[DFT-r2SCAN] tetragonal CrFe3Pt12 (space group P4/mmm, no. 123): energy above the ground-state hull = 0.0 meV atom⁻¹, crystal binding energy relative to isolated atoms = 5.66 eV/atom, total density of states (TDOS) at EF = 0.87 per eV per atom, γ_bare = 32.6 mJ/(mol K²), density = 18.08 g/cm^3, formation energy per atom including spin-orbit coupling = -0.291 eV/atom